First-principles data

When GeSi2O6 in C2, No. 5 is calculated with DFT-PBEsol, the volume of the unit cell is 234.7 Å³ and the number of atoms in the cell is 18.
When Zn2GaTe2SeI in Cm is calculated with DFT (r2SCAN), the volume of the unit cell (Z = 2) is 420.3 Å³.
When rock-salt silver chloride in Fm-3m, No. 225 is calculated with revPBE, the volume of the unit cell (8 atoms) is 187.3 Å³.
When MgZnW2O8 in P2, No. 3 is calculated with DFT-PBEsol, the volume of the unit cell (12 atoms) is 131.6 Å³.
When NiZnSn2 in P-3m1, No. 164 is calculated with PET-OMat-S (machine-learned potential), the volume of the unit cell is 78.87 Å³ and the number of formula units Z is 1.
When C26H16F8P2 in P-1, No. 2 is calculated with r2SCAN+rVV10, the volume of the unit cell is 538.7 Å³ and the number of atoms in the cell is 52.
We ran r2SCAN+U on Li5V3O8 in C2/c, No. 15 and found that its volume of the unit cell (Z = 4) is 547.8 Å³ and its volume per atom is 8.560 Å³.
When YSc2InN4 in I4/mmm, No. 139 is calculated with DFT (r2SCAN), the volume of the unit cell (16 atoms) is 201.5 Å³.
We ran rev-vdW-DF2 on SnGe3SSe3 in Pm, No. 6 and found that its volume of the unit cell is 190.1 Å³, its number of atoms in the cell is 8 and its volume per atom is 23.77 Å³.
We ran DFT-PBEsol on barium manganite in R3m, No. 160 and found that its volume of the unit cell (hexagonal axes, Z = 9) is 562.6 Å³.
We ran DFT (r2SCAN) on HfNbNi2 in P-1, No. 2 and found that its volume of the unit cell (16 atoms) is 239.5 Å³.
We ran MACE-MPA-0 (machine-learned potential) on Ti2Sn in P63/mmc, No. 194 and found that its volume of the unit cell (6 atoms) is 109.2 Å³.
We ran DFT-PBE on otavite (CdCO3) in R-3c and found that its volume of the unit cell (hexagonal axes, 30 atoms) is 363.8 Å³.
When L12-ordered Fe3Pt is calculated with SevenNet-0 (machine-learned potential), the volume of the unit cell (Z = 1) is 52.31 Å³.
We ran r2SCAN+rVV10 on GeSn2S3Se3 in Cm, No. 8 and found that its volume of the unit cell is 424.2 Å³, its number of formula units Z is 2 and its volume per atom is 23.57 Å³.
We ran DFT (r2SCAN) on SrPdAuGa2 in P4/nmm and found that its volume of the unit cell (10 atoms) is 207.0 Å³.